Simulation summary

HSE06 gives ZrCdAg2S4 in I-42m a unit cell volume of 398.6 Å³ and a number of atoms in the cell of 16. r²SCAN gives Lu6As3Sb2Bi in C2/m a unit-cell volume (24 atoms) of 617.0 Å³. PBEsol gives GaAlCdS4 in I-4 a volume of the conventional unit cell (Z = 2) of 310.9 Å³ and a volume per atom of 22.21 Å³. SevenNet-l3i5 (machine-learned potential) gives Mn2ScP2 in I4/mmm (remark: doubtful: it relaxed to a cell whose proportions differ from the given one's by over 8%) a volume of the conventional unit cell (10 atoms) of 136.8 Å³. r²SCAN gives Co2IrAl4 in R-3m a conventional cell volume (hexagonal axes) of 281.6 Å³ and a number of formula units Z of 3. r²SCAN+rVV10 gives Si2Se3 in P63/mmc a volume of the unit cell (10 atoms) of 208.3 Å³. r²SCAN gives Li3PaO4 in P2/c a conventional cell volume of 178.7 Å³ and a number of atoms in the cell of 16. PBEsol predicts that SnZr2Mg in I4/mmm has a unit cell volume of 168.3 Å³, a number of atoms in the cell of 8 and a volume per atom of 21.03 Å³. BEEF-vdW predicts that CdSiAsP in I212121 has a volume of the conventional unit cell of 375.0 Å³ and a number of formula units Z of 4. PBEsol predicts that In4BPAs4 in Imm2 has a cell volume V (20 atoms) of 485.0 Å³. PBE predicts that Ta4Ni in I4/m has a unit cell volume of 169.5 Å³ and a number of formula units Z of 2. PET-MAD-S 1.6+D3(BJ) (machine-learned potential) gives Ga4Se3S in P3m1 a unit cell volume of 188.4 Å³, a number of atoms in the cell of 8 and a volume per atom of 23.56 Å³.